When tetragonal TaNb<sub>4</sub>Sb<sub>4</sub> (I4/m) is calculated with DFT-r2SCAN, the unit cell volume is 384.7 Å³, the number of atoms in the cell is 18 and the volume per atom is 21.37 Å³.
When cubic ordered Mg<sub>2</sub>Sn<sub>0.75</sub>Ge<sub>0.25</sub> (Pm-3m) is calculated with revPBE, the unit cell volume is 311.5 Å³ and the number of atoms in the cell is 12.